## Fd-3m LaRu2(111) on Pbcn W2C(010)
r2SCAN+rVV10 results
work of separation: 4.01 J/m²
shortest distance across: 2.02 Å

## Zr9S2(101) (I41/amd) deposited on BaTiO3(210) (P4mm)
r2SCAN+rVV10 results
remark: this method failed a lab check: work of separation
work of separation: 2.58 J/m²

## TaC(100) (Fm-3m) deposited on LuPd(100) (Pm-3m)
r2SCAN+rVV10 results
work of separation: 2.78 J/m²
shortest distance across: 2.44 Å
contact potential: -0.04 eV

## Gd2Ti2O7(100) (Fd-3m) deposited on BN(100) (F-43m)
r2SCAN+rVV10 results
work of separation: 2.69 J/m²
shortest distance across: 1.38 Å
interface dipole: -0.24 eV

## Fm-3m Cu(110) on Immm Na2PtO2(001)
r2SCAN+rVV10 results
remark: this method failed a lab check: work of separation
work of separation: 1.10 J/m²

## K2Pt(111) (Fm-3m) deposited on CaMg2Bi2(0001) (P-3m1)
r2SCAN+rVV10 results
work of separation: 0.75 J/m²
shortest distance across: 2.60 Å
interface dipole: -1.60 eV

## Sr-ended orthorhombic perovskite-structured SrHfO3(010)–W(110) interface
r2SCAN+rVV10 results
remark: this method failed a lab check: a work of adhesion's change between two substrates
work of separation: 1.21 J/m²
work of adhesion (at most twice the metal's surface energy): 1.21 J/m²
contact angle: 134 degrees

## La(100) (Fm-3m) deposited on LiCl(100) (Fm-3m)
r2SCAN+rVV10 results
remark: this method failed a lab check: work of separation
work of separation: 0.618 J/m²

## SnO2(101) (P42/mnm) deposited on Ta2O5(100) (C2/c)
r2SCAN+rVV10 results
work of separation: 3.20 J/m²
shortest distance across: 2.08 Å
interface dipole: -0.23 eV

## Nd(0001) (P63/mmc) deposited on B13C2(0001) (R-3m)
r2SCAN+rVV10 results
work of separation: 4.22 J/m²
shortest distance across: 2.50 Å
contact potential: -1.80 eV

## R-3 Zn2SiO4(21-31) on P63/mmc Na3As(0001)
r2SCAN+rVV10 results
work of separation: 1.63 J/m²
shortest distance across: 2.15 Å
interface dipole: 2.26 eV

## Ti2O(0001) (P-3m1) deposited on HfS2(0001) (P-3m1)
r2SCAN+rVV10 results
remark: this method failed a lab check: work of separation
work of separation: 2.65 J/m²

## ZnCN2(110) (I-42d) deposited on AgScO2(0001) (R-3m)
r2SCAN+rVV10 results
work of separation: 0.71 J/m²
shortest distance across: 2.16 Å
interface dipole: 0.07 eV

## YVO4(110) (I41/amd) deposited on SrS(100) (Fm-3m)
r2SCAN+rVV10 results
work of separation: 0.463 J/m²
shortest distance across: 2.53 Å
interface dipole: 0.622 eV

## Ta2N(10-10) (P-31m) deposited on Mo2C(010) (Pbcn)
r2SCAN+rVV10 results
work of separation: 6.93 J/m²
shortest distance across: 2.13 Å
contact potential: -0.184 eV

## SrRuO3(100) (Pnma) deposited on Ta(110) (Im-3m)
r2SCAN+rVV10 results
work of separation: 4.23 J/m²
shortest distance across: 2.02 Å
contact potential: -0.0770 eV